Computed values

formula	space group	functional	remark	result
PbInI3	R-3	HSE06+D3	-	volume of the unit cell (hexagonal axes) 1288 Å³; number of formula units Z 6
TiSnPb<sub>2</sub>O<sub>6</sub>	I4/m	DFT (PBE)	-	cell volume V (Z = 2) 264.4 Å³
NiRu<sub>2</sub>V	P4/mmm	HSE06 hybrid DFT	-	cell volume (Z = 1) 49.49 Å³
BaSrI4	P2/m	r²SCAN+rVV10	-	cell volume V 289.3 Å³; number of atoms in the cell 6; volume per atom 48.21 Å³
InVO4	I41/a	DFT (PBEsol)	-	unit cell volume (24 atoms) 261.6 Å³; volume per atom 10.90 Å³
Mg<sub>4</sub>SrBaAs<sub>4</sub>	C2/m	DFT-LDA	-	volume of the unit cell 495.3 Å³; number of atoms in the cell 20; volume per atom 24.76 Å³
In<sub>4</sub>Co<sub>8</sub>Zr<sub>3</sub>Y	Pm-3m	r2SCAN meta-GGA	-	volume of the conventional unit cell (16 atoms) 256.0 Å³; volume per atom 16.00 Å³
Cu2SnTe3	Imm2	r²SCAN+rVV10	-	unit cell volume (12 atoms) 338.6 Å³
Zn<sub>4</sub>CdS<sub>4</sub>Se	R3m	PET-MAD-S 1.6 (machine-learned potential)	-	unit cell volume (hexagonal axes, 30 atoms) 638.6 Å³; volume per atom 21.29 Å³
Ba4PIBr4	Cm	DFT (PBEsol)	-	cell volume (Z = 2) 790.1 Å³; volume per atom 39.51 Å³
sulfur (S)	P3<sub>1</sub>21	DFT-LDA	doubtful: it relaxed to a cell whose proportions differ from the given one's by over 8%	cell volume 62.20 Å³; number of atoms in the cell 3
V<sub>2</sub>ZnN<sub>4</sub>	Fd-3m	MACE-MPA-0 (machine-learned potential)	-	conventional cell volume (56 atoms) 573.4 Å³